| formula | symmetry | method | result |
|---|---|---|---|
| ZnSiSe3 | R-3 | DFT-r2SCAN | conventional cell volume (hexagonal axes) 669.1 Å³; number of formula units Z 6 |
| Nd8Co4O17 | C2 | PBE+U | volume of the unit cell (58 atoms) 749.4 Å³ |
| Al2Nb2C3 | C2/m | DFT-PBEsol | cell volume V 161.4 Å³; number of atoms in the cell 14 |
| tetragonal U3Si | - | PET-OMat (a learned potential that was trained on PBE), at its own relaxed structure and not DFT's | cell volume (16 atoms) 305.4 Å³ |
| Sc2TeI2 | R-3m | r2SCAN+rVV10 | unit cell volume (hexagonal axes) 455.1 Å³; number of atoms in the cell 15 |
| NbNiRu | Amm2 | DFT-r2SCAN | cell volume V (Z = 4) 166.3 Å³ |
| ZrTi6N7 | R-3 | DFT-r2SCAN | unit cell volume (hexagonal axes) 415.4 Å³; number of formula units Z 3 |
| V4Fe5Ga | P4/mmm | PET-OMat-S (machine-learned potential) | unit cell volume (10 atoms) 119.1 Å³ |
| Ru3CoPtNi | P4mm | SevenNet-l3i5 (machine-learned potential) | unit-cell volume 80.22 Å³; number of atoms in the cell 6; volume per atom 13.37 Å³ |
| CaZnW2O8 | I-4 | DFT-HSE06 | cell volume (24 atoms) 289.2 Å³; volume per atom 12.05 Å³ |
| Co2ZnPb | Immm | MACE-MPA-0 (machine-learned potential) | unit cell volume 115.4 Å³; number of formula units Z 2 |
| LiInO2 | R3m | DFT-r2SCAN | unit cell volume (hexagonal axes) 137.9 Å³; number of atoms in the cell 12 |
| LaPtAl3 | Pnma | DFT-r2SCAN | unit-cell volume (20 atoms) 403.8 Å³ |
| MnBeZn2S4 | I-42m | DFT-r2SCAN | unit-cell volume 298.6 Å³; number of atoms in the cell 16; volume per atom 18.66 Å³ |
| RuRh4Al5 | P4/mmm | DFT (LDA) | conventional cell volume (Z = 1) 128.8 Å³ |
| RbTaO3 | Amm2 | DFT (LDA) | cell volume V (Z = 2) 127.2 Å³ |